Calculated properties

According to r²SCAN, Hf2Al6Si [C2/m] has an energy above hull of 99 meV/atom, a cohesive energy of 4.62 eV/atom, a states at Fermi level of 0.41 per eV per atom, an unenhanced Sommerfeld coefficient of 8.64 mJ/(mol K²), a density of 5.98 g/cm³ and a formation energy with spin-orbit coupling of -0.291 eV/atom.
At the r²SCAN+rVV10 level, Y4IrCl5 [C2/m] shows an energy above hull of 33 meV/atom, a cohesive energy of 5.17 eV/atom, a states at Fermi level of 0.35 per eV per atom, an unenhanced Sommerfeld coefficient of 8.3 mJ/(mol K²), a density of 4.43 g/cm³ and a formation energy with spin-orbit coupling of -2.015 eV/atom.
At the r²SCAN level, Ba2Pt4Sn3Ge [P-4m2] shows an energy above hull of 42 meV/atom, a cohesive energy of 4.87 eV/atom, a states at Fermi level of 0.47 per eV per atom, an unenhanced Sommerfeld coefficient of 11.1 mJ/(mol K²), a density of 10.47 g/cm³ and a formation energy with spin-orbit coupling of -0.793 eV/atom.
According to r²SCAN, V8Cr2Ir [C2/m] has an energy above hull of 20 meV/atom, a cohesive energy of 4.89 eV/atom, a states at Fermi level of 0.85 per eV per atom, an unenhanced Sommerfeld coefficient of 22.0 mJ/(mol K²), a density of 8.26 g/cm³ and a formation energy with spin-orbit coupling of -0.209 eV/atom.